First-principles data

MACE-MPA-0 (machine-learned potential) run on V2CrFe9 (P4/mmm) finished: formation energy = 0.00 eV/atom
r2SCAN+U run on LiCo2O4 (P2/m) finished: volume = 9.3 Å³/atom
r2SCAN with HSE06 band edges run on FeSi4P4 (P1), O_P defect, site 1a at 0.76 0.64 0.56, in the growth that favours it most finished: formation energy with Fermi level in mid gap = 2.38 eV
PBEsol run on Zr2TaN3 (Immm) finished: lowest optical phonon at the zone centre (negative if imaginary) = 89.57 cm⁻¹
PBEsol run on Sc3Ti3N5 (C2/m), (101)-oriented surface finished: surface energy = 1.54 J/m2
r2SCAN with HSE06 band edges run on YZnAsO (P4/nmm), O vacancy (remark: further charges may be stable) finished: zero phonon line (hole capture at charge 0) = 1.10 eV, mean phonon energy (hole capture at charge 0) = 36 meV
r2SCAN run on RbTeO3 (Cc) finished: theoretical least direct gap = 3.12 eV
r2SCAN run on Tl2CrO4 (C2/m) finished: isochoric specific heat at 298 K = 0.265 J/(g K)